DFT results

With r²SCAN, we obtain for CuInGa2 (Cmcm) a worst-axis resistivity scaling figure of merit ρ_0 × λ of 10.2 ×10⁻¹⁶ Ω m².
With r²SCAN, we obtain for hexagonal Hf2Cr3Ir (P63/mmc, No. 194) a worst-axis resistivity scaling figure of merit ρ_0 × λ of 22.8 ×10⁻¹⁶ Ω m² and a spin polarisation of the current of -18 %.
Calculations on tetragonal HfZr2In (P4/mmm, No. 123) with r²SCAN yield a worst-axis resistivity scaling figure of merit ρ_0 × λ of 14.8 ×10⁻¹⁶ Ω m².
Calculations on hexagonal YZnSn (P63/mmc, No. 194) with r²SCAN yield a worst-axis resistivity scaling figure of merit ρ_0 × λ of 83.7 ×10⁻¹⁶ Ω m².